Computed values

Calculations on Cs3Rb3Bi2 (space group P3m1) with r2SCAN yield a unit-cell volume of 441.5 Å³, a number of formula units Z of 1 and a volume per atom of 55.18 Å³. Calculations on GaInZr4C2 (space group #166) with PET-MAD-S 1.6 (machine-learned potential) yield a unit cell volume (hexagonal axes) of 425.6 Å³ and a number of formula units Z of 3. With r2SCAN+rVV10, we obtain for RhSiSe (space group #61) a unit cell volume of 403.7 Å³ and a number of formula units Z of 8. With r2SCAN, we obtain for Ir4MnV3 (space group #65) a cell volume of 219.7 Å³ and a number of atoms in the cell of 16. With r2SCAN+U, we obtain for FeSbOF6 (space group #5) a volume of the conventional unit cell of 535.0 Å³ and a number of formula units Z of 4. With r2SCAN+U, we obtain for CaCu3Ti4O12 (calcium copper titanium oxide) (space group #204) a conventional cell volume of 405.2 Å³ and a number of formula units Z of 2. With r2SCAN, we obtain for Sn2Cu2Pd (space group #187) a cell volume (Z = 1) of 89.92 Å³. With r2SCAN, we obtain for NaC (disodium acetylide) (space group #71) a unit cell volume of 140.3 Å³, a number of atoms in the cell of 8 and a volume per atom of 17.54 Å³. Calculations on Cd7Pt3 (space group #44) with r2SCAN yield a volume of the unit cell of 1767 Å³ and a number of formula units Z of 8. Calculations on MnNiMg2O4 (space group #123) with r2SCAN+U yield a volume of the unit cell of 77.68 Å³ and a number of atoms in the cell of 8. Calculations on ZnCaAsI (space group #166) with rVV10 yield a volume of the conventional unit cell (hexagonal axes, Z = 6) of 672.6 Å³ and a volume per atom of 28.02 Å³. Calculations on POCl5 (space group #8) with PBE+D3 yield a unit cell volume (14 atoms) of 401.0 Å³.